Computed values

At the r2SCAN level, SrPd₃Si₂ (space group Imma, no. 74) shows a NN Pd–Si separation of 2.46 Å and a NN Sr–Pd separation of 3.18 Å.

According to r2SCAN, CaZn₂TeO₆ (space group R3, no. 146) has a NN Te–O separation of 1.93 Å, a NN Zn–O separation of 1.96 Å and a NN Ca–O separation of 2.26 Å.

According to r2SCAN, BaAg₁₀In₂ (space group Fmmm, no. 69) has a minimum Ag–Ag interatomic distance of 2.80 Å, a minimum In–In interatomic distance of 2.82 Å and a NN Ba–Ag separation of 3.47 Å.

At the r²SCAN+rVV10 level, KLaHgSe3 (space group Cmcm) shows a NN Hg–Se separation of 2.61 Å, a NN La–Se separation of 3.03 Å and a NN K–Se separation of 3.31 Å.

At the r2SCAN level, Ca₄In₃Ge (space group P4/mmm, no. 123) shows a NN Ca–Ge separation of 3.16 Å and a NN Ca–In separation of 3.30 Å.

At the r²SCAN+rVV10 level, Y₈BTe₄Se₃ (space group R-3m, no. 166) shows a NN Y–B separation of 2.62 Å, a NN Y–Se separation of 2.84 Å and a NN Y–Te separation of 3.07 Å.

According to r2SCAN, Fe₄Ni₁₅Zn (space group P4/mmm, no. 123) has a NN Fe–Ni separation of 2.45 Å, a minimum Ni–Ni interatomic distance of 2.47 Å and a NN Ni–Zn separation of 2.49 Å.

According to r2SCAN, Y₂AuSi₃ (space group Fmmm, no. 69) has a minimum Si–Si interatomic distance of 2.32 Å, a NN Au–Si separation of 2.38 Å, a NN Y–Si separation of 3.07 Å and a NN Y–Au separation of 3.13 Å.

At the r2SCAN level, Ca3Pd2Zn9 (space group Immm) shows a minimum Zn–Zn interatomic distance of 2.54 Å, a NN Pd–Zn separation of 2.61 Å and a NN Ca–Zn separation of 3.00 Å.

At the r2SCAN level, FeRhIrAl (space group F-43m, no. 216) shows a NN Fe–Ir separation of 2.59 Å, a NN Fe–Rh separation of 2.59 Å and a NN Rh–Al separation of 2.59 Å.

According to r2SCAN, Na₂CaF₄ (space group I4₁/amd, no. 141) has a NN Ca–F separation of 2.26 Å and a NN Na–F separation of 2.26 Å.

At the r²SCAN+rVV10 level, Sr6Sn2NS (space group Fm-3m) shows a NN Sr–N separation of 2.55 Å, a NN Sr–S separation of 2.85 Å and a NN Sr–Sn separation of 3.82 Å.

At the r²SCAN+rVV10 level, Cs₂Pt₃S₄ (space group Fmmm, no. 69) shows a NN Pt–S separation of 2.36 Å and a NN Cs–S separation of 3.65 Å.

According to r2SCAN, TaNb₂Tc₃ (space group P4/mmm, no. 123) has a NN Nb–Tc separation of 2.75 Å and a NN Ta–Tc separation of 2.75 Å.

At the r2SCAN level, ordered Mg₀.₇₅Cd₀.₂₅S (space group P-43m, no. 215) shows a NN Mg–S separation of 2.45 Å and a NN Cd–S separation of 2.54 Å.

At the r2SCAN level, Ti₅Mn₇ (space group P-3m1, no. 164) shows a minimum Mn–Mn interatomic distance of 2.39 Å and a NN Ti–Mn separation of 2.50 Å.

At the r2SCAN level, Cr8P5 (space group Amm2) shows a NN Cr–P separation of 2.32 Å.

At the r2SCAN level, Ni₇Ge₄ (space group Imm2, no. 44) shows a NN Ni–Ge separation of 2.26 Å and a minimum Ni–Ni interatomic distance of 2.44 Å.

According to r2SCAN, Ba2DyNbO6 (space group Fm-3m) has a NN Nb–O separation of 2.00 Å, a NN Dy–O separation of 2.24 Å and a NN Ba–O separation of 2.99 Å.

According to r²SCAN+rVV10, ordered KHg₀.₅Zn₀.₅As (space group P-6m2, no. 187) has a NN Hg–As separation of 2.54 Å, a NN Zn–As separation of 2.54 Å and a NN K–Zn separation of 3.53 Å.

At the r2SCAN level, Sr₂In₃ (space group Cmce, no. 64) shows a minimum In–In interatomic distance of 2.99 Å and a NN Sr–In separation of 3.45 Å.

According to r2SCAN, MgHf(SO4)3 (space group R3c) has a NN S–O separation of 1.44 Å, a NN Mg–O separation of 2.04 Å and a NN Hf–O separation of 2.05 Å.

According to r2SCAN, Nb₂Mn₃Fe (space group P6₃/mmc, no. 194) has a minimum Mn–Mn interatomic distance of 2.41 Å, a NN Mn–Fe separation of 2.46 Å and a NN Nb–Mn separation of 2.86 Å.

At the r²SCAN+rVV10 level, CaPaCl₆ (space group C2/m, no. 12) shows a NN Pa–Cl separation of 2.64 Å and a NN Ca–Cl separation of 2.72 Å.

At the r²SCAN+rVV10 level, ordered Cs₀.₅Rb₀.₅InBr₄ (space group I-4, no. 82) shows a NN In–Br separation of 2.52 Å, a NN Rb–Br separation of 3.49 Å and a NN Cs–Br separation of 3.57 Å.

According to r²SCAN+rVV10, GdAuTe₂ (space group P-42₁m, no. 113) has a NN Au–Te separation of 2.87 Å and a NN Gd–Te separation of 2.97 Å.

At the r2SCAN level, CaNb3O8 (space group Cm) shows a NN Nb–O separation of 1.76 Å and a NN Ca–O separation of 2.18 Å.

At the r²SCAN+rVV10 level, Tl₂CuCdBr₆ (space group I4/m, no. 87) shows a NN Cu–Br separation of 2.43 Å, a NN Cd–Br separation of 2.67 Å and a NN Tl–Br separation of 3.40 Å.

At the r2SCAN level, CoIrCuSi (space group F-43m) shows a NN Co–Cu separation of 2.49 Å, a NN Co–Si separation of 2.49 Å and a NN Ir–Cu separation of 2.49 Å.

According to r2SCAN, ordered Nb₃In₀.₂₅Al₀.₇₅ (space group Pmmm, no. 47) has a minimum Nb–Nb interatomic distance of 2.49 Å, a NN Nb–Al separation of 2.86 Å and a NN Nb–In separation of 2.94 Å.

At the r2SCAN level, La2PdAu3Ge4 (space group P-4m2) shows a NN Au–Ge separation of 2.53 Å, a NN Pd–Ge separation of 2.59 Å and a NN La–Ge separation of 3.37 Å.

At the r²SCAN+U level, FrMn4O8 (space group C2/m) shows a NN Mn–O separation of 1.88 Å and a NN Fr–O separation of 3.16 Å.